First-principles data

We ran r2SCAN on monoclinic thorium silicate (space group P2_1/c) and found that its modulus of rigidity (G) is 71.5 GPa, its E-modulus is 187 GPa, its Poisson ratio is 0.31, its density is 7.21 g/cm³, its modulus of hydrostatic compression is 163 GPa and its elastic anisotropy index Aᵁ is 0.44. In the lab, it shows a density of 7.18 g/cm³ (huttonite (monazite group), calculated from X-ray cell).
When colquiriite-type NiCaLiF6 is calculated with r2SCAN+U, the modulus of rigidity (G) is 32.8 GPa, the E-modulus is 85.2 GPa, the Poisson ratio is 0.30, the density is 3.36 g/cm³, the modulus of hydrostatic compression is 70.9 GPa and the elastic anisotropy index Aᵁ is 1.2.
When hexagonal Ga3RhTi2 (space group P6_3/mmc) is calculated with r2SCAN, the modulus of rigidity (G) is 61.3 GPa, the E-modulus is 160 GPa, the Poisson ratio is 0.30, the density is 7.36 g/cm³, the modulus of hydrostatic compression is 133 GPa and the elastic anisotropy index Aᵁ is 0.49.
We ran r2SCAN on La4In (space group P21/c) and found that its modulus of rigidity (G) is 8.5 GPa, its E-modulus is 23.5 GPa, its Poisson ratio is 0.38, its density is 6.63 g/cm³, its modulus of hydrostatic compression is 33.2 GPa and its elastic anisotropy index Aᵁ is 25.
When chalcopyrite silver gallium telluride is calculated with r2SCAN, the modulus of rigidity (G) is 18 GPa and the E-modulus is 47 GPa.
We ran r2SCAN on LaRu2As2 (space group P4/nmm) and found that its modulus of rigidity (G) is 54.8 GPa, its E-modulus is 147 GPa, its Poisson ratio is 0.34, its density is 8.84 g/cm³, its modulus of hydrostatic compression is 153 GPa and its elastic anisotropy index Aᵁ is 0.05.
We ran r2SCAN on Fe3Te4 (space group R-3) and found that its modulus of rigidity (G) is 8.9 GPa, its E-modulus is 24.7 GPa, its Poisson ratio is 0.38, its density is 6.89 g/cm³, its modulus of hydrostatic compression is 34.7 GPa and its elastic anisotropy index Aᵁ is 6.6.
When orthorhombic dysprosium orthoferrite (space group Pnma) is calculated with r2SCAN+U, the modulus of rigidity (G) is 92 GPa and the E-modulus is 239 GPa.